Task: estimate the r²SCAN result for Nb2SiO5 in P-1.
Answer: maximum local magnetic moment 0.12 Bohr magnetons and saturation magnetization 0.00 T